Simulation summary

CaSrBr4 (P2/m)
functional: r²SCAN+rVV10
NN Ca–Br separation: 2.89 Å
NN Sr–Br separation: 3.03 Å

DySmCF2 (P3m1)
functional: r2SCAN
NN Dy–F separation: 2.37 Å
NN Sm–F separation: 2.45 Å
NN Dy–C separation: 2.54 Å

AgBF5 (C2/c)
functional: r2SCAN
NN B–F separation: 1.39 Å
NN Ag–F separation: 2.02 Å

In3Sr (Cmcm)
functional: r2SCAN
minimum In–In interatomic distance: 3.06 Å
NN Sr–In separation: 3.41 Å

antimony thiophosphate (C2221)
functional: r²SCAN+rVV10
NN P–S separation: 2.01 Å
NN Sb–S separation: 2.54 Å

Ru4EuLaSi4 (P4/mmm)
functional: r2SCAN
NN Ru–Si separation: 2.37 Å
NN Eu–Ru separation: 3.25 Å
NN La–Ru separation: 3.27 Å

YCaCsBr6 (P-31c)
functional: r²SCAN+rVV10
NN Y–Br separation: 2.80 Å
NN Ca–Br separation: 2.88 Å
NN Cs–Br separation: 3.56 Å

Cd2I3Br (Pmm2)
functional: r²SCAN+rVV10
NN Cd–Br separation: 2.64 Å
NN Cd–I separation: 2.79 Å

YNaFr2F6 (Fm-3m)
functional: r2SCAN
NN Y–F separation: 2.18 Å
NN Na–F separation: 2.39 Å
NN Fr–F separation: 3.23 Å

KRbSiS3 (C2/m)
functional: r²SCAN+rVV10
NN Si–S separation: 2.07 Å
NN K–S separation: 3.13 Å
NN Rb–S separation: 3.32 Å

Sn3InIr4Y2 (P-4m2)
functional: r2SCAN
NN Ir–Sn separation: 2.55 Å
NN Ir–In separation: 2.68 Å
NN Y–Sn separation: 3.30 Å

Ti3CoS6 (P-31c)
functional: r2SCAN
NN Co–S separation: 2.41 Å
NN Ti–S separation: 2.43 Å

PbCl2-type tin dichloride
functional: r²SCAN+rVV10
NN Sn–Cl separation: 2.64 Å

RuY3Br3 (P21/m)
functional: r²SCAN+rVV10
NN Y–Ru separation: 2.67 Å
NN Y–Br separation: 2.89 Å

FeMnZrP2 (I-4m2)
functional: r2SCAN
NN Fe–P separation: 2.18 Å
NN Mn–P separation: 2.18 Å
NN Zr–P separation: 2.92 Å

CoY3B7 (Cmcm)
functional: r2SCAN
minimum B–B interatomic distance: 1.71 Å
NN Co–B separation: 2.25 Å
NN Y–B separation: 2.61 Å

GaKRb2Cl6 (P-3m1)
functional: r²SCAN+rVV10
NN Ga–Cl separation: 2.39 Å
NN K–Cl separation: 3.05 Å
NN Rb–Cl separation: 3.29 Å

Mn4Co3Pt (Pmmm)
functional: r2SCAN
NN Mn–Co separation: 2.42 Å
NN Mn–Pt separation: 2.54 Å

OsCuF7 (Imma)
functional: r²SCAN+U
NN Cu–F separation: 1.85 Å
NN Os–F separation: 1.86 Å

TaGaMnO6 (P42nm)
functional: r²SCAN+U
NN Mn–O separation: 1.90 Å
NN Ga–O separation: 1.95 Å
NN Ta–O separation: 1.97 Å

FeMnCaGe2 (I-4m2)
functional: r2SCAN
NN Fe–Ge separation: 2.48 Å
NN Mn–Ge separation: 2.48 Å
NN Ca–Ge separation: 3.16 Å

Zn2Pt6Pd (C2/m)
functional: r2SCAN
NN Pd–Zn separation: 2.69 Å
NN Pt–Zn separation: 2.71 Å

In2Ni9Ti (P4/mmm)
functional: r2SCAN
minimum Ni–Ni interatomic distance: 2.51 Å
NN Ti–Ni separation: 2.51 Å
NN Ni–In separation: 2.59 Å

Ac6AsP5 (C2/m)
functional: r²SCAN+rVV10
NN Ac–P separation: 3.13 Å
NN Ac–As separation: 3.18 Å

LaAsO3 (P21/m)
functional: r2SCAN
NN As–O separation: 1.76 Å
NN La–O separation: 2.54 Å

Ti2PaNa3Te6 (C2/m)
functional: r²SCAN+rVV10
NN Ti–Te separation: 2.83 Å
NN Pa–Te separation: 3.01 Å
NN Na–Te separation: 3.11 Å

Co3SbP4O16 (Pm)
functional: r²SCAN+U
NN P–O separation: 1.46 Å
NN Co–O separation: 1.85 Å
NN Sb–O separation: 1.93 Å

GaRh3Sr2 (R-3m)
functional: r2SCAN
NN Rh–Ga separation: 2.63 Å
NN Sr–Rh separation: 3.03 Å

Pd9Fe2Ti (P4/mmm)
functional: r2SCAN
NN Fe–Pd separation: 2.72 Å
minimum Pd–Pd interatomic distance: 2.74 Å
NN Ti–Pd separation: 2.74 Å

Cd3HgO4 (Pmn21)
functional: r2SCAN
NN Cd–O separation: 2.18 Å
NN Hg–O separation: 2.25 Å

K2UGeO6 (P42/m)
functional: r2SCAN
NN Ge–O separation: 1.77 Å
NN U–O separation: 1.83 Å
NN K–O separation: 2.50 Å

GaY2S (Cmcm)
functional: r2SCAN
minimum Ga–Ga interatomic distance: 2.61 Å
NN Y–S separation: 2.71 Å